First-principles data

When tetradymite-type Sb2SeTe2 is calculated with PBE+D3(BJ), the volume of the unit cell (hexagonal axes) is 445.2 Å³ and the number of formula units Z is 3.
We ran EAM (force field) on tetragonal AlNiTa4 (space group I422, no. 97) and found that its volume of the unit cell is 200.6 Å³, its number of formula units Z is 2 and its volume per atom is 16.72 Å³.
When rhombohedral barium hexafluorostannate (BaSnF6) (space group R-3, no. 148) is calculated with r2SCAN+rVV10, the volume of the unit cell (hexagonal axes) is 340.8 Å³ and the number of formula units Z is 3.
We ran r2SCAN+rVV10 on ZnGaAlTe2Se2 (space group C2) and found that its volume of the unit cell (14 atoms) is 379.4 Å³ and its volume per atom is 27.10 Å³.
When rhombohedral AuNi (space group R-3m, no. 166) is calculated with TPSS, the volume of the unit cell (hexagonal axes, Z = 3) is 85.59 Å³.
When Nb3AsSe3 (space group P63/m) is calculated with r2SCAN, the volume of the unit cell (14 atoms) is 304.6 Å³.
We ran r2SCAN on cubic AgScRb2Cl6 (space group Fm-3m, no. 225) and found that its volume of the unit cell (Z = 4) is 1111 Å³.
When orthorhombic PdRbCsSe2 (space group Imm2, no. 44) is calculated with PET-OMAD-S (machine-learned potential), the volume of the unit cell (10 atoms) is 300.1 Å³ and the volume per atom is 30.01 Å³.
We ran PBEsol on tetragonal Ge4RuCo4Ni (space group P4/mmm, no. 123) and found that its volume of the unit cell (10 atoms) is 118.4 Å³.
We ran PET-OMat-S (machine-learned potential) on cubic AgCu (space group Pm-3m, no. 221) and found that its volume of the unit cell is 29.62 Å³, its number of formula units Z is 1 and its volume per atom is 14.81 Å³.
When La2MgZnS5 (space group Cmc21) is calculated with r2SCAN, the volume of the unit cell is 773.6 Å³ and the number of atoms in the cell is 36.
We ran PBEsol on orthorhombic SnCoRhSrSi (space group Imm2, no. 44) and found that its volume of the unit cell (10 atoms) is 189.2 Å³ and its volume per atom is 18.92 Å³.
When AuZn (space group P63/mmc) is calculated with PET-MAD-S 1.6 (machine-learned potential), the volume of the unit cell (4 atoms) is 73.24 Å³.
We ran r2SCAN+rVV10 on beta-silver sulfide bromide and found that its volume of the unit cell (Z = 1) is 113.2 Å³.
When tetragonal SnZn2Se4 (space group P-42m, no. 111) is calculated with PBEsol, the volume of the unit cell (7 atoms) is 173.2 Å³.
We ran optB88-vdW on hexagonal ZrBaAs2 (space group P63/mmc, no. 194) and found that its volume of the unit cell (Z = 2) is 219.0 Å³.
When monoclinic bismuth niobate (BiNbO4) (space group Cc, no. 9) is calculated with r2SCAN+D3, the volume of the unit cell is 333.8 Å³ and the number of formula units Z is 4.
We ran PBE on orthorhombic zirconium diselenide (ZrSe2) (space group Pbcn, no. 60) and found that its volume of the unit cell is 935.2 Å³ and its number of formula units Z is 12.
When orthorhombic PdTiSi (space group Pnma, no. 62) is calculated with r2SCAN, the volume of the unit cell (Z = 4) is 176.4 Å³.
When MoNi (space group Cmcm) is calculated with r2SCAN, the volume of the unit cell is 103.2 Å³ and the number of formula units Z is 4.
We ran MACE-MPA-0 (machine-learned potential) on tetragonal GaRh2V (space group I4/mmm, no. 139) and found that its volume of the unit cell is 110.6 Å³, its number of atoms in the cell is 8 and its volume per atom is 13.83 Å³.
When B1 aluminum antimonide is calculated with PBE, the volume of the unit cell (8 atoms) is 190.4 Å³.
When Sb2SSe2 (space group Cm) is calculated with vdW-DF-cx, the volume of the unit cell (10 atoms) is 255.8 Å³.
When CaRh2GaSi (space group I4mm) is calculated with PBEsol, the volume of the unit cell is 170.6 Å³, the number of atoms in the cell is 10 and the volume per atom is 17.06 Å³.
We ran r2SCAN on rhombohedral Cr3InMn2Se8 (space group R-3m, no. 166) and found that its volume of the unit cell (hexagonal axes) is 948.8 Å³ and its number of atoms in the cell is 42.
When monoclinic Ga3AlIn6P4As6 (space group Pm, no. 6) is calculated with PBEsol, the volume of the unit cell (20 atoms) is 497.7 Å³ and the volume per atom is 24.88 Å³.
When layered MoLiO2 (space group R-3m, no. 166) is calculated with PBEsol, the volume of the unit cell (hexagonal axes) is 105.4 Å³ and the number of atoms in the cell is 12.
When cubic W3In (space group Fm-3m, no. 225) is calculated with PBE, the volume of the unit cell (Z = 4) is 274.2 Å³ and the volume per atom is 17.14 Å³.
We ran RPBE on Cu3Mg(OH)6Cl2 (space group P-3m1) and found that its volume of the unit cell (Z = 1) is 215.1 Å³.
When HfGe4SiN8 (space group R3m) is calculated with PBEsol, the volume of the unit cell (hexagonal axes) is 433.1 Å³, the number of formula units Z is 3 and the volume per atom is 10.31 Å³.
When triclinic GaPt3Ru3 (space group P1, no. 1) is calculated with r2SCAN, the volume of the unit cell is 917.3 Å³ and the number of atoms in the cell is 63.
We ran r2SCAN on trigonal Zn6SSeTe4 (space group P3m1, no. 156) and found that its volume of the unit cell (Z = 1) is 312.7 Å³.